r²SCAN+rVV10 run on ZnInGeAs3 in Cm, #8, at 300 K finished: lattice contribution to the thermal conductivity parallel to a = 13 W/m-K, b-axis lattice thermal conductivity = 16 W/m-K, κ_lat (c axis) = 13 W/m-K
r²SCAN+rVV10 run on UP2S7 in Fddd, #70, at 300 K finished: lattice contribution to the thermal conductivity parallel to a = 0.87 W/m-K, b-axis lattice thermal conductivity = 1.4 W/m-K, κ_lat (c axis) = 2.1 W/m-K
r²SCAN run on ilmenite NaBiO3 in R-3, at 600 K finished: lattice contribution to the thermal conductivity parallel to a = 3.1 W/m-K, b-axis lattice thermal conductivity = 3.1 W/m-K, κ_lat (c axis) = 1.2 W/m-K
r²SCAN+U run on Sr6YCr(BO3)6 in R-3, #148, at 600 K finished: lattice contribution to the thermal conductivity parallel to a = 1.3 W/m-K, b-axis lattice thermal conductivity = 1.3 W/m-K, κ_lat (c axis) = 1.5 W/m-K
r²SCAN run on LaY3O6 in Ia-3, #206, at 300 K finished: phonon thermal conductivity (κ_ph) = 7.1 W/m-K, lattice thermal conductivity without isotope scattering = 7.1 W/m-K, lattice contribution to the thermal conductivity with 100 nm grains = 3.9 W/m-K, thermal diffusivity due to phonons = 3.3 mm²/s, volumetric heat capacity at constant volume = 2.17 MJ/(m³ K), heat-capacity-weighted mean anharmonic linewidth relative to frequency (%) = 1.7
r²SCAN run on Ta2O5 in C2/m, at 300 K finished: phonon thermal conductivity (κ_ph) = 11 W/m-K, lattice thermal conductivity without isotope scattering = 11 W/m-K, lattice contribution to the thermal conductivity with 100 nm grains = 8.8 W/m-K, thermal diffusivity due to phonons = 4.9 mm²/s, volumetric heat capacity at constant volume = 2.28 MJ/(m³ K), heat-capacity-weighted mean anharmonic linewidth relative to frequency (%) = 2.8 [lab value: Ta2O5 (phase not stated): thermal conductivity = 0.2 W/(m K) (thin film coating, photothermal displacement)]
r²SCAN run on double perovskite strontium aluminum niobate, at 300 K finished: phonon thermal conductivity (κ_ph) = 9.0 W/m-K, lattice thermal conductivity without isotope scattering = 9.1 W/m-K, lattice contribution to the thermal conductivity with 100 nm grains = 7.6 W/m-K, thermal diffusivity due to phonons = 3.3 mm²/s, volumetric heat capacity at constant volume = 2.71 MJ/(m³ K), heat-capacity-weighted mean anharmonic linewidth relative to frequency (%) = 2.0
r²SCAN+rVV10 run on CuC4N2H4Cl2 in C2/m, #12, at 300 K finished: phonon thermal conductivity (κ_ph) = 2.1 W/m-K, lattice contribution to the thermal conductivity with 100 nm grains = 1.8 W/m-K, thermal diffusivity due to phonons = 1.2 mm²/s, volumetric heat capacity at constant volume = 1.76 MJ/(m³ K)
r²SCAN+U run on Y2TiVO6 in P2_1/c, #14, at 600 K finished: phonon thermal conductivity (κ_ph) = 2.9 W/m-K, lattice thermal conductivity without isotope scattering = 2.9 W/m-K, lattice contribution to the thermal conductivity with 100 nm grains = 2.4 W/m-K, thermal diffusivity due to phonons = 0.87 mm²/s, volumetric heat capacity at constant volume = 3.37 MJ/(m³ K), heat-capacity-weighted mean anharmonic linewidth relative to frequency (%) = 4.8
r²SCAN run on Ge2P2S6 in P2_1/c, #14, at 600 K finished: lattice contribution to the thermal conductivity parallel to a = 1.4 W/m-K, b-axis lattice thermal conductivity = 0.55 W/m-K, κ_lat (c axis) = 0.93 W/m-K
r²SCAN run on HfRuIrGa in F-43m, #216, at 600 K finished: phonon thermal conductivity (κ_ph) = 6.6 W/m-K, lattice thermal conductivity without isotope scattering = 6.7 W/m-K, lattice contribution to the thermal conductivity with 100 nm grains = 5.3 W/m-K, thermal diffusivity due to phonons = 2.5 mm²/s, volumetric heat capacity at constant volume = 2.67 MJ/(m³ K), heat-capacity-weighted mean anharmonic linewidth relative to frequency (%) = 0.91
r²SCAN+rVV10 run on Pb2CdO2Br2 in C2/m, #12, at 300 K finished: lattice contribution to the thermal conductivity parallel to a = 2.5 W/m-K, b-axis lattice thermal conductivity = 3.1 W/m-K, κ_lat (c axis) = 1.5 W/m-K